First-principles data

We ran DFT (PBEsol) on the scandium gallium aluminum nitride Sc<sub>3</sub>GaAl<sub>2</sub>N<sub>6</sub> (P3m1) (remark: doubtful) and found that its CBM effective mass is 1.13 m_e.
We ran r2SCAN meta-GGA on In<sub>2</sub>Ga<sub>3</sub>P<sub>3</sub>S<sub>3</sub> (Pmm2) and found that its CBM effective mass is 0.19 m_e.
We ran r2SCAN meta-GGA on Y(OH)Se (P2<sub>1</sub>/m) and found that its CBM effective mass is 1.10 m_e.
When the calcium tin boride CaSnB<sub>12</sub> (Fm-3m) is calculated with r2SCAN meta-GGA, the CBM effective mass is 0.31 m_e.
When Zr<sub>4</sub>Fe<sub>2</sub>Pt<sub>2</sub>Bi<sub>3</sub>Sb (C2) is calculated with r2SCAN-L (remark: doubtful), the CBM effective mass is 2.20 m_e.
We ran r2SCAN+rVV10 on C<sub>14</sub>H<sub>15</sub>N<sub>5</sub>S (P-1) and found that its CBM effective mass is 5.10 m_e.
When AgPdAsO<sub>6</sub> (P-31c) is calculated with r2SCAN meta-GGA, the CBM effective mass is 1.90 m_e.
We ran DFT (PBEsol) on Rb<sub>3</sub>TlSi<sub>2</sub>Se<sub>6</sub> (P1) and found that its CBM effective mass is 1.42 m_e.
We ran r2SCAN meta-GGA on BaY2MgO5 (Immm) and found that its CBM effective mass is 0.77 m_e.
We ran r2SCAN meta-GGA on T-yttrium tantalate (I4<sub>1</sub>/a) and found that its CBM effective mass is 2.60 m_e.
We ran r2SCAN+rVV10 on the magnesium gallium telluride MgGa<sub>2</sub>Te<sub>4</sub> (I-4) and found that its CBM effective mass is 0.45 m_e.
When Cs4Pd(PO4)2 (P-1) is calculated with r2SCAN meta-GGA, the CBM effective mass is 33.00 m_e.
When the strontium hafnium fluoride SrHfF<sub>6</sub> (P2<sub>1</sub>/c) is calculated with r2SCAN meta-GGA, the CBM effective mass is 1.30 m_e.
We ran r2SCAN+rVV10 on Rb2YNpTe4 (P2/m) and found that its CBM effective mass is 0.60 m_e.
When Rb<sub>3</sub>Ho(PO<sub>4</sub>)<sub>2</sub> (P-3m1) is calculated with r2SCAN meta-GGA, the CBM effective mass is 0.47 m_e.
When the manganese niobium oxide MnNbO<sub>4</sub> (P2/c) is calculated with r2SCAN+U, the CBM effective mass is 1.50 m_e.
We ran r2SCAN+D3(BJ) on Pd2GeS6 (C2/m) and found that its CBM effective mass is 0.75 m_e.
We ran r2SCAN meta-GGA on LiGdS2 (I41/amd) and found that its CBM effective mass is 0.74 m_e.
We ran r2SCAN meta-GGA on the potassium lithium arsenide KLi<sub>2</sub>As (R-3m) and found that its CBM effective mass is 0.23 m_e.
When ordered ScSi<sub>0.5</sub>Ge<sub>0.5</sub>Te<sub>3</sub> (R3) is calculated with HSE06+D3(BJ), the CBM effective mass is 0.55 m_e.
We ran r2SCAN+D3(BJ) on Zn<sub>2</sub>In<sub>2</sub>S<sub>2</sub>Se<sub>3</sub> (P-3m1) and found that its CBM effective mass is 0.13 m_e.
We ran DFT (PBEsol) on CdScAsS (R3m) and found that its CBM effective mass is 0.23 m_e.
When YGaCO (R-3m) is calculated with DFT (PBEsol), the CBM effective mass is 0.53 m_e.
When Rb<sub>3</sub>InBi<sub>2</sub> intermetallic (Ibam) is calculated with r2SCAN+rVV10, the CBM effective mass is 0.10 m_e.
We ran r2SCAN+rVV10 on SbOBr (C2/m) and found that its CBM effective mass is 0.45 m_e.
When the lead magnesium selenide PbMg<sub>2</sub>Se<sub>3</sub> (P2<sub>1</sub>/m) is calculated with DFT (PBEsol) (remark: doubtful), the CBM effective mass is 0.22 m_e.
We ran DFT (PBEsol) on InGaS3 (P61) (at 3 GPa) and found that its CBM effective mass is 0.21 m_e.
When ordered InBr<sub>0.8</sub>I<sub>0.2</sub> (C2/m) is calculated with SCAN (remark: doubtful), the CBM effective mass is 0.29 m_e.
When the cesium potassium gold antimonide Cs<sub>3</sub>K<sub>2</sub>AuSb<sub>2</sub> (R-3m) is calculated with r2SCAN+rVV10, the CBM effective mass is 0.58 m_e.
When Ag6CuF8 (C2/m) is calculated with r2SCAN meta-GGA, the CBM effective mass is 0.48 m_e.
When the cesium iron fluoride CsFeF<sub>3</sub> (C2/c) is calculated with r2SCAN+U, the CBM effective mass is 33.00 m_e.
We ran r2SCAN meta-GGA on KCdClF<sub>2</sub> (P4/mmm) and found that its CBM effective mass is 0.41 m_e.